Formula; Space group; System; Theory; Result
ScLuN2; R-3m; -; r2SCAN; heat of formation -2.10 eV/atom
film of γ′-Cu3Al(100) on orthorhombic GdAlO3(110); -; -; r²SCAN+rVV10; "shortest nearest-neighbour distance across the interface 1.83 Å; interfacial dipole 1.52 eV"
film of Cr(110) on Ti-terminated PbTiO3(100); -; -; r²SCAN+rVV10 with HSE06 band edges; n-type Schottky barrier height 0.162 eV
L10 IrNb; -; -; r²SCANh; "stiffness matrix element C33 504 GPa; stiffness matrix element C44 135 GPa; stiffness matrix element C66 46.2 GPa"
Sn2BaO3; Imma; -; r2SCAN; "hole effective mass along b 0.30 m_0; hole effective mass along [100] 0.40 m_0; m_h* along c 1.5 m_0"
2H-tungsten(IV) telluride; -; biaxial ε_∥ = +2.4%, (0001) plane; HSE06; calculated E_g^dir 1.078 eV
Al3C; R-3m; -; r2SCAN; compression modulus 123 GPa
Mn4LaS8; R-3m; -; HSE06; calculated single-spin-channel band gap 1.58 eV